| Crystal | Symmetry | System | Method | Remark | Result |
|---|---|---|---|---|---|
| rhombohedral Mg₂SeS | R3̄m, #166 | fluorine substitutional on selenium (F_Se) | DD-RSH-CAM | further charges may be stable | (+/−) level relative to the valence band maximum 3.20 eV; (+/−) level's depth below the conduction band minimum 0.21 eV |
| amorphous Si71Ca19B10 oxynitride with 71% N | - | - | r2SCAN+rVV10 | a learned potential made the glass | mean bond length 1.901 Å; formation energy E_f -1.650 eV per atom |
| triclinic Ag₂Pd(SO₄)₂ | P1̄, #2 | - | r2SCAN | - | elastic constant C11 88.3 GPa; elastic constant C12 40.9 GPa; elastic constant C13 39.6 GPa; elastic constant C22 68.3 GPa; elastic constant C23 44.0 GPa; elastic constant C33 62.0 GPa |
| Y3Al5O12 | Ia-3d | Ni migration by the interstitial mechanism, garnet, charge 0 | HSE06 | - | migration barrier in all three dimensions 0.70 eV |
| A15 Ti₃Pd | - | gold substitutional on palladium (Au_Pd), 1 of 8 replaced | HSE06 | - | DOS within ~0.4 eV of E_F 0.846 states/eV per atom |
| hexagonal KSrGeO₃F | P6̄m2, #187 | - | SevenNet-0 (machine-learned potential) | without LO-TO splitting | highest Γ-point phonon frequency 786 cm-1 |
| tetragonal Ba₂AuAg₃Ge₄ | P4̄m2, #115 | same cell size and shape as Ba₂AuAg₃Sn₄ | r2SCAN | - | mean nearest-neighbour distance 2.941 Å; average distance from the Ge site to its first coordination shell 2.786 Å |
| Zr2Mo | C2/m | - | r2SCAN | - | real part ε_1 of the complex permittivity for 633 nm light 3.9; ε_2 at 633 nm 22 |
| tetragonal Pd₆AlTe | P4/mmm, #123 | - | r2SCAN | - | E_f -0.4 eV per atom |
| NaFeVSe3 | P21/m | - | r2SCAN | - | local magnetic moment on Fe 3.18 μB; local magnetic moment on V -1.73 μB |
| tetragonal Cu₁₆Cd₇PdO₃₂ | I4̄, #82 | - | r2SCAN+U | - | volumetric mass density 6.78 g/cc; decomposition energy (negative if stable) 43 meV per atom; D(E_F) 0.15 per eV per atom |
| Au2PbP2 | Cmcm | - | r2SCAN | - | Fermi-level density of states g(E_F) in the presence of SOC 0.32 per eV per atom |
| trigonal MnPdTeO₆ | P3̄1c, #163 | absolute temperature 600 K | r2SCAN+U | - | median speed of the phonons responsible for heat conduction along the hardest heat-flow direction 2.0 km s⁻¹; median heat-carrier lifetime in the least thermally conductive direction 6.9 ps |
| orthorhombic Ca₂AlNO₂ | Cmc2₁, #36 | - | r2SCAN+D3(BJ) | - | ε(0) 8 |
| trigonal Sc₂In₂C | P3̄m1, #164 | - | r2SCAN+rVV10 | - | weighted surface energy γ̄ (Wulff shape) 1.16 J/m2; Wulff area ratio A_{hkl}/A_total for the dominant form 45 %; flatness of the crystal's equilibrium form 1; elongation of the equilibrium morphology 1.01; particle sphericity from the Wulff construction 0.89; energy of formation of a 5 nm nanocrystal -0.411 eV per atom |
| tetragonal La₅BiS₄ | I4/mmm, #139 | - | r2SCAN+rVV10 | metallic, and in good metals electrons carry most of the heat | B/G ratio 1.88; longitudinal elastic wave velocity (v_l) 4.55 km s⁻¹; sound velocity v_T (shear mode) 2.54 km s⁻¹; average acoustic velocity 2.83 km s⁻¹; Debye temperature (Θ_D) 279 K; minimal lattice thermal conductivity (k_min) 0.59 W/(m·K) |
| tetragonal SrRhGeN | P4/nmm, #129 | - | r2SCAN | - | mean Bader atomic volume of strontium 18.2 Å^3; mean Bader atomic volume of rhodium 19.7 Å^3; mean Bader atomic volume of germanium 13.8 Å^3; mean Bader atomic volume of nitrogen 19.4 Å^3 |
| tetragonal Ag₂CdSiTe₄ | I4̄, #82 | temperature: 300 | r2SCAN | - | κ_L along c at room temperature (r2SCAN-BTE) 1.01 W/(m·K) |
| SrNiPb3 | I4mm | - | r2SCAN | - | a-axis length 4.943 Å; lattice constant c 11.16 Å; volumetric mass density 9.349 g/cc; mean nearest-neighbour distance 2.783 Å; average distance between each Pb atom and its closest neighbour 2.607 Å |
| CaLaAl2Si2 | C2/m | - | HSE06 | - | DOS within ~0.4 eV of E_F 0.351 states/eV per atom |
| trigonal NaIn(BF₄)₂ | P3̄, #147 | - | r2SCAN | - | mean Bader atomic volume of sodium 8.2 Å^3; mean Bader atomic volume of indium 28.8 Å^3; mean Bader atomic volume of boron 1.0 Å^3; mean Bader atomic volume of fluorine 16.3 Å^3 |
| monoclinic Ta₃SBr₇ | Cm, #8 | [010] axis strained uniaxially by -1.5% | LDA | - | calculated min. direct gap 0.786 eV |
| tetragonal SrMg₈Ir₄ | I4/mmm, #139 | - | r2SCAN | - | elastic constant C11 155 GPa; elastic constant C12 33.3 GPa; elastic constant C13 81.7 GPa; elastic constant C44 25.2 GPa; elastic constant C66 26.4 GPa |
| Nb3VTe8 | P-6m2 | - | r2SCAN+rVV10 | - | volumetric mass density 6.91 g/cc |